DFT results

* Cd₂Fr₂BrCl₅ (space group Amm2): r2SCAN+rVV10 effective mass of electrons 0.37 m_e
* ordered ZnSe₀.₇₅S₀.₂₅ (space group R3m): r²SCAN effective mass of electrons 0.16 m_e
* RbB3S5 (space group P1), on the lattice of KB3S5: PBEsol effective mass of electrons 0.97 m_e
* AuSr₂N (space group R-3m): r²SCAN effective mass of electrons 0.26 m_e
* Pb₂Se₃ (space group C2/c): PBEsol (remark: doubtful: the gap is so narrow that the bands may be inverted) effective mass of electrons 0.19 m_e
* Hg₂ZnSSe₂ (space group Cmc2₁): r²SCAN (remark: doubtful: the gap is so narrow that the bands may be inverted) effective mass of electrons 0.04 m_e
* K3Ac2PuS6 (space group C2/m): r2SCAN+rVV10 effective mass of electrons 29.00 m_e
* Mg2Hg2Se3S (space group Pm): PBEsol+D3(BJ) effective mass of electrons 0.08 m_e